Simulation summary

With r2SCAN+U, we obtain for La₂CoGeO₆ (R3̄, No. 148) an average volume per atom of 11.9 Å^3/atom.
Calculations on electrons in the conduction band of anti-Ruddlesden-Popper Sr₄Sb₂O (I4/mmm, No. 139) with r2SCAN with spin–orbit coupling yield a Seebeck coefficient S at T = 900 K and doping concentration 1e+18 cm⁻³ of -495 μV/K, a Seebeck coefficient S at T = 900 K and doping concentration 1e+19 cm⁻³ of -302 μV/K and a Seebeck coefficient S at T = 900 K and doping concentration 1e+20 cm⁻³ of -136 μV/K.
With r2SCAN, we obtain for Ni₂Ge (dinickel germanide) (P6̄2m, No. 189) (-1% biaxial strain in the (0001) plane) a lattice constant a of 6.415 Å, a c-axis lattice parameter of 2.951 Å, a theoretical density of 9.001 g cm⁻³, a ⟨d_NN⟩ of 2.358 Å, a minimum first-shell distance around Ge of 2.316 Å and a largest Ge–ligand distance in the first coordination shell of 2.491 Å.
With r2SCAN+U, we obtain for Mg₁₁NiO₁₂ (P4/mmm, No. 123) a maximum local magnetic moment of 1.65 μ_B, a saturation magnetization of 0.00 T and an energy of the lowest non-ferromagnetic order relative to the ferromagnetic state of -115 meV per magnetic atom.
With PBEsol+DMFT, we obtain for CoCu₃Pt₄ (P4/mmm, No. 123) (on the lattice of CoCu3Al4) a largest long-lived d-shell local moment in the paramagnetic state of 1.774 μ_B and a maximum short-time (τ = 0) d-shell moment of 1.970 μ_B.
Calculations on SrZn₂GaSi (I4mm, No. 107) with r2SCAN yield a size of the Zn NMR quadrupolar coupling C_Q of 10.6 MHz, a highest-frequency Zn NQR line of 3.15 MHz, a Ga-site V_zz of -0.71 ×10²¹ V/m², an asymmetry parameter of the electric field gradient at Ga of 0.00, a size of the Ga NMR quadrupolar coupling C_Q of 2.95 MHz and a highest-frequency Ga NQR line of 1.48 MHz.
With r2SCAN+rVV10, we obtain for Ba₃GaAs (C2/m, No. 12) a size of the As NMR quadrupolar coupling C_Q of 21.5 MHz and a highest-frequency As NQR line of 11.6 MHz.
Calculations on Na₂TeCl₂Br₄ (I4/m, No. 87) with PBEsol yield a harmonic mean of the directional hole effective masses of 1.413 m_0.
With PBEsol, we obtain for the (112̄0) surface plane of Ru₂Ni₃Cu₂ (R3̄m, No. 166) (6.5 Å film) a work function φ of 4.60 eV.
With r2SCAN, we obtain for La4PdZn3 (P4/mmm) a plasma energy of 3.51 eV, an rms Fermi velocity ⟨v_F²⟩^(1/2) of 3.73 ×10⁵ m/s, a resistivity–mean free path product (ρλ) of 16.8 ×10⁻¹⁶ Ω m², a minimum plasma energy ħω_p of 2.62 eV, a largest principal value of ω_p of 3.87 eV and a resistivity–mean free path product along the best axis of 14.1 ×10⁻¹⁶ Ω m².
Calculations on LiPaSnS₄ (Imma, No. 74) with r2SCAN+rVV10 yield an average partial charge on lithium by Bader partitioning of 0.91 e, an average partial charge on protactinium by Bader partitioning of 2.32 e, an average partial charge on tin by Bader partitioning of 1.13 e and an average partial charge on sulfur by Bader partitioning of -1.09 e.
Calculations on Sc3Mg4Al (Immm) with r2SCAN yield a theoretical density of 2.46 g cm⁻³, an energy above the lowest-energy combination of other phases of 29 meV/atom, a cohesive energy per atom of 2.95 eV atom⁻¹ and a density of states at the Fermi level of 0.67 per eV per atom.
Calculations on Na₂PtO₂ (Immm, No. 71) (at 300 K) with r2SCAN yield a median mean free path of heat-carrying phonons of 49 nm, a median group velocity of heat-carrying phonons of 3.2 km/s and a median τ of heat-carrying phonons of 15 ps.
Calculations on Ce₃MnGaS₇ (P6₃, No. 173) (at 600 K) with r2SCAN yield a 50% thermal conductivity accumulation frequency of 34 cm-1 and a 90% thermal conductivity accumulation frequency of 78 cm-1.
Calculations on Y₂Mo₃Si₄ (P2₁/c, No. 14) with r2SCAN yield an average volume per atom of 16.8 Å^3/atom.
With HSE06 with spin–orbit coupling, we obtain for mobile holes (h⁺) in Mg₃Ga₂S₆ (R3, No. 146) a Seebeck coefficient S at T = 900 K and doping concentration 1e+18 cm⁻³ of 744 μV/K, a Seebeck coefficient S at T = 900 K and doping concentration 1e+19 cm⁻³ of 546 μV/K, a Seebeck coefficient S at T = 900 K and doping concentration 1e+20 cm⁻³ of 348 μV/K and a Seebeck coefficient S at T = 900 K and doping concentration 1e+21 cm⁻³ of 147 μV/K.